At the hybrid DFT (HSE06) level, interstitial H next to interstitial N in monoclinic HfO2 in P21/c (remark: H_i–N_i can rearrange into a lower defect) shows a total magnetisation (charge state +4) of 0 μ_B, a total magnetisation (charge state +3) of 1 μ_B, a total magnetisation (charge state +2) of 0 μ_B and a total magnetisation (charge state 0) of 0 μ_B. According to DFT (r2SCAN), tetragonal Pt12NbSc3 in P4/mmm, no. 123 has a lightness (L*) of 82, an a* (CIELAB colour) of -1, a CIELAB b* of 0.00 and a CIELAB chroma C* of 1. At the DFT (PBEsol) level, tetragonal Rh2CoFe5 in I4/mmm, no. 139 shows a density of electronic states g(E) within roughly 0.2 eV on either side of the Fermi level of 0.669 states/eV per atom, a spin polarisation near the Fermi level of -52.26 % and a largest single-site spin moment (m_max) of 2.890 μ_B. According to hybrid DFT (HSE06), tetragonal CrNi2O5 in I4_1/amd, no. 141 has a max. atomic moment of 1.66 μ_B, a volume magnetization μ_0M of 0.00 T and an E(lowest non-FM order) − E(FM) of -20 meV per magnetic atom. According to DFT (r2SCAN), CaLaPt2P2 in P-3m1 has a number of 3p electrons per phosphorus atom in filled states of 4.0 and a centre of gravity of the occupied P 3p states with respect to the Fermi energy of -3.62 eV. At the DFT (r2SCAN) level, orthorhombic AlCr2W in Imm2, no. 44 shows a net spin moment of 0.00 Bohr magnetons per atom. At the PET-MAD-S 1.6 (machine-learned potential) level, Y2LaGaN in P4/mmm shows a minimum optical phonon frequency ω_min at the Γ point (imaginary modes negative) of 57.95 cm^-1. According to DFT (r2SCAN), cubic MoCrSrBaO6 in F-43m, no. 216 has an E_form of -2.75 eV/atom. At the r2SCAN+D3(BJ) level, monoclinic ordered Hf0.5Zr0.5SSe in Pm, no. 6 shows a V/N of 24.0 Å3/atom. According to DFT (r2SCAN), rhombohedral InAu4CuMg2 in R-3m, no. 166 has an elastic tensor component C11 of 169 GPa, an elastic tensor component C12 of 87.9 GPa, an elastic tensor component C13 of 74.3 GPa, an elastic tensor component C33 of 156 GPa, an elastic tensor component C44 of 17.3 GPa and an elastic tensor component C14 of -24.1 GPa. According to DFT (r2SCAN), tetragonal ordered ZnSn0.5Ge0.5N2 in I-4, no. 82 (600 K) has a size of cubic forces relative to harmonic forces in per cent for classical thermal motion of 21, a 4ph percentage of the scattering rate of heat-carrying modes of 9 and a tunnelling contribution as a percentage of thermal conductivity of 1. At the r2SCAN with HSE06 band edges level, CoPt on amorphous HfO2 (remark: a learned potential made the glass; doubtful) shows a p-type Schottky barrier height of 3.102 eV. According to DFT (r2SCAN), orthorhombic RhMn2B2 in Cmmm, no. 65 has a net spin moment of 1.33 Bohr magnetons per atom. At the DFT (r2SCAN) level, hexagonal PtRh3Ru3 in P6_3/m, no. 176 shows a lightness (L*) of 89, an a* (CIELAB colour) of -1, a CIELAB b* of 1 and a CIELAB chroma C* of 2. According to r2SCAN+rVV10, trigonal Nb3SeI3Br3Cl in P3m1, no. 156 has a cohesive energy of the solid of 4.03 eV/atom, a calculated density of 5.48 g/cc and an E_form (SOC) of -1.010 eV/atom. At the hybrid DFT (HSE06) level, cubic lanthanum hafnium oxide (La2Hf2O7) in Fd-3m, no. 227 (at the lattice parameters of Lu2Hf2O7) shows a computed E_g^dir of 5.904 eV. At the r2SCAN+U level, ZnNiPtO4 in Imma shows an average on-site harmonic force constant for zinc of 152 N/m, an average on-site harmonic force constant for nickel of 231 N/m, an average on-site harmonic force constant for platinum of 704 N/m and an average on-site harmonic force constant for oxygen of 242 N/m. At the DFT (r2SCAN) level, orthorhombic Zn4Mg4Ca3 in Immm, no. 71 shows a B_0 of 39 GPa. According to r2SCAN+rVV10, tetragonal Sc2BaSb2O in P4/mmm, no. 123 has a λ_dip (reflectance) of 740 nm and a dip reflectivity R_dip of 31 %. At the a learned potential, on a structure that the potential relaxed and DFT didn't level, monoclinic HgCu24BiAs7S31 in Cm, no. 8 shows an equilibrium volume V_0 from ML force field relaxation only (no DFT relaxation) of 18.41 Å3/atom, an energy of formation ΔE_f from a machine-learned interatomic potential at the geometry optimized with that potential rather than DFT of -0.268 eV/atom and an energy relative to competing phases from a machine-learning potential, on a geometry optimized with the potential but not with DFT of 25 meV atom⁻¹. According to PET-OMAD-S (machine-learned potential), trigonal Ga2PdPt3Y2 in P3m1, no. 156 has a minimum optical phonon frequency ω_min at the Γ point (imaginary modes negative) of 63.72 cm^-1. At the r2SCAN+rVV10 level, orthorhombic Tl3BrCl2 in Immm, no. 71 shows a mean Tl Bader volume of 32.4 Å^3, a mean Br Bader volume of 38.2 Å^3 and a mean Cl Bader volume of 32.7 Å^3. According to DFT (r2SCAN), orthorhombic lithium ozonide (LiO3) in Imm2, no. 44 has a hole effective mass along a of 2.6 m_0, a hole effective mass along [010] of 18 m_0 and an effective mass of holes in the c direction of 20 m_0. At the DFT (r2SCAN) level, BaW2O7 in P21/c shows a net spin moment of 0.00 Bohr magnetons per atom. At the DFT (r2SCAN) level, tetragonal Au4Ag3Mn in I4/mmm, no. 139 (remark: metallic, and in good metals electrons carry most of the heat) shows a B/G of 4.11, a speed of sound (longitudinal) of 3.43 km/s, a sound velocity v_T (shear mode) of 1.47 km/s, an average sound velocity of 1.66 km/s, a θ_D of 192 K and a glass limit of κ_lat of 0.53 W/(m·K). According to HSE06 with spin–orbit coupling, conduction-band electrons in olivine-type SnMg2S4 has a Seebeck coefficient at 900 K and a carrier concentration of 1e+18 cm⁻³ of -677 μV K⁻¹, a Seebeck coefficient at 900 K and a carrier concentration of 1e+19 cm⁻³ of -479 μV K⁻¹, a Seebeck coefficient at 900 K and a carrier concentration of 1e+20 cm⁻³ of -284 μV K⁻¹ and a Seebeck coefficient at 900 K and a carrier concentration of 1e+21 cm⁻³ of -99 μV K⁻¹. According to r2SCAN with spin–orbit coupling, MnNiP2 in Pmn21 has an orbital moment μ_L of Ni for spins parallel to the a axis of 0.001 μ_B and a m_L(Ni) with spins along the c direction of 0.003 μ_B. At the r2SCAN with HSE06 band edges level, V_{Cu} in tetragonal GaMg2CuS4 in I-42m, no. 121 (remark: further charges may be stable) shows a spectral width of the emission at T = 300 K (e⁻ capture, initial q = 0) of 0.28 eV. According to DFT (PBEsol), rhombohedral Al5Ga2As5P2 in R3m, no. 160 has an E_form of -0.42 eV/atom. At the hybrid DFT (HSE06) level, monoclinic OsSbTe in P2_1/c, no. 14 shows a high-frequency dielectric constant of 15.9, an optical index n of 3.99, a birefringence of 0.169, a normal-incidence reflectivity from ε_∞ of 0.359 and a high-frequency polarizability α_∞ of 13.4 Å³ per formula unit. According to r2SCAN+rVV10, ZnSnSbP in Cc has a lattice thermal conductivity along the most conductive direction at 300 K (BTE, r2SCAN) of 13.67 W/(m·K). According to DFT (PBEsol), tetragonal LuSb2O4Cl in P4/mmm, no. 123 (remark: doubtful) has a direction-averaged optical dielectric constant of 6.346, a Tr(κ_L)/3 at 300 K of 4.998 W/(m·K), a κ_L perpendicular to c at 300 K of 6.810 W/(m·K), a lattice thermal conductivity parallel to c (300 K) of 1.373 W/(m·K), an orientation-averaged phonon thermal conductivity at 300 K for isotopically pure material of 5.025 W/(m·K) and a mean long-wavelength refractive index of 2.519.